Formula & Symmetry & Case & Theory & Result \\
\hline
Ag₃BO₃ & No. 167 & Si-for-B substitution (Si_{B}) & DFT-HSE06 & (+1/-1) defect level above the top of the valence band 1.76 eV; (+1/-1) defect level below the bottom of the conduction band 0.45 eV \\
Sr6BiP2I3 & C2/m & - & r2SCAN+rVV10 & Sr–P nearest-neighbor distance 3.01 Å; Sr–Bi nearest-neighbor distance 3.21 Å; Sr–I nearest-neighbor distance 3.43 Å \\
Cs₃AcSb₂O₆ & No. 164 & - & r2SCAN+rVV10 & effective hole mass parallel to the ab plane 2.1 m0; m*_h,∥c 1.1 m0 \\
magnesium aluminum telluride (MgAl₂Te₄) & No. 121 & - & r2SCAN+rVV10 & m_e* 0.38 m0 \\
AgZn3InS5 & P1 & electrons & r2SCAN + spin-orbit coupling & Seebeck coefficient at 600 K and a carrier concentration of 1e+18 cm⁻³ -374 μV K⁻¹; Seebeck coefficient at 600 K and a carrier concentration of 1e+19 cm⁻³ -188 μV K⁻¹; Seebeck coefficient at 600 K and a carrier concentration of 1e+20 cm⁻³ -61 μV K⁻¹ \\
platinum gold selenide (PtAuSe₄) & No. 12 & - & r2SCAN+rVV10 & Pt–Se nearest-neighbor distance 2.52 Å; Au–Se nearest-neighbor distance 2.54 Å \\
MgGa2Se2Te2 & C2 & +2% biaxial strain in the (100) plane, other dimensions held & DFT-r2SCAN & static ε_r 10 \\
CaHfTeO₆ & No. 163 & - & DFT-r2SCAN & number of 2p electrons per oxygen atom in filled states 5.0; DOS-weighted average of E − E_VBM over occupied O 2p states -1.87 eV \\